## BaHgIn (Imm2)
r2SCAN+rVV10 results
volume of the unit cell: 375.8 Å³
number of atoms in the cell: 12

## Y4AlTe (Pnma)
r²SCAN results
volume of the unit cell (24 atoms): 701.5 Å³

## Cs4Au4Se2TeS (Imm2)
vdW-DF3-opt1 results
volume of the unit cell: 843.8 Å³
number of formula units Z: 2

## ZrNbH4 (R-3m)
PBEsol results
volume of the unit cell (hexagonal axes, Z = 3): 149.5 Å³

## Na3Ag2AuF6 (C2/m)
AM05 results
volume of the unit cell (24 atoms): 372.9 Å³

## Ge2Si (I-4m2)
rev-vdW-DF2 results
volume of the unit cell: 272.0 Å³
number of atoms in the cell: 12

## CsLuSc2Zr2N6 (P-3m1)
r²SCAN results
volume of the unit cell: 883.7 Å³
number of formula units Z: 4

## In3AlSb4 (I-42m)
PBEsol results
volume of the unit cell: 531.1 Å³
number of formula units Z: 2

## Ca3Fe5GaAs6 (P1)
r²SCAN results
volume of the unit cell: 287.1 Å³
number of formula units Z: 1

## tetragonal Na3PS4 (P-421c)
PBE+D3 results
volume of the unit cell (Z = 2): 336.0 Å³

## CaZn10Al2 (Fmmm)
r²SCAN results
volume of the unit cell: 818.5 Å³
number of atoms in the cell: 52

## VReP2 (P-3m1)
HSE06 results
volume of the unit cell: 52.77 Å³
number of formula units Z: 1

## FeCo8Se4S4 (I4/mmm)
PBEsol results
volume of the unit cell: 484.1 Å³
number of formula units Z: 2
volume per atom: 14.24 Å³

## Cs2V2HBr5 (Ama2)
r²SCAN results
volume of the unit cell (Z = 4): 1232 Å³

## Mg2Si (Fm-3m)
r²SCAN results
volume of the unit cell (12 atoms): 253.4 Å³

## Pt6GaAl (P4/mmm)
mBEEF results
volume of the unit cell: 113.9 Å³
number of formula units Z: 1

## TiS2 (Pca21)
rMS-RPBEl results
volume of the unit cell: 212.1 Å³
number of formula units Z: 4

## Cd3HgS4 (Pm)
Stillinger-Weber (force field) results
volume of the unit cell (8 atoms): 199.3 Å³
volume per atom: 24.91 Å³

## ε-Cu3Sn (Pmmn)
PET-OMAD-S (machine-learned potential) results
volume of the unit cell (8 atoms): 110.3 Å³

## LiBiO3 (Pnna)
r2SCAN+U results
volume of the unit cell: 244.2 Å³
number of formula units Z: 4

## ZnAuO2 (P-1)
r²SCAN results
volume of the unit cell: 99.36 Å³
number of atoms in the cell: 8

## AuCuIn (I4mm)
PBEsol results
volume of the unit cell (Z = 2): 100.1 Å³
volume per atom: 16.68 Å³

## ZrSiO4 (P4/nbm)
MACE-MPA-0+D3(BJ) (machine-learned potential) results
volume of the unit cell (Z = 2): 119.8 Å³

## Ag6AlSn3 (Cm)
r²SCAN results
volume of the unit cell (Z = 2): 405.5 Å³

## ReMnB4 (P-6m2)
PBE results
volume of the unit cell (6 atoms): 50.94 Å³

## Cu3CdTi4O12 (Im-3)
PBE0 results
volume of the unit cell: 400.4 Å³
number of atoms in the cell: 40

## AuBiSSe (R3m)
PBEsol results
volume of the unit cell (hexagonal axes): 266.0 Å³
number of formula units Z: 3
volume per atom: 22.17 Å³

## BaRuRhP2 (I-4m2)
MS-PBEl results
volume of the unit cell (Z = 2): 199.6 Å³
volume per atom: 19.96 Å³

## Ir2As2TeSe (P21)
rev-vdW-DF2 results
volume of the unit cell (12 atoms): 231.7 Å³

## YSc3Si6Ge6 (Cm)
PET-OMat-S (machine-learned potential) results
volume of the unit cell (Z = 2): 587.9 Å³
volume per atom: 18.37 Å³

## Ba2SrPt2 (C2/m)
r²SCAN results
volume of the unit cell (Z = 2): 345.9 Å³
volume per atom: 34.59 Å³

## FeSe (P63/mmc)
CHGNet 0.3.0 (machine-learned potential) results
volume of the unit cell: 63.97 Å³
number of formula units Z: 2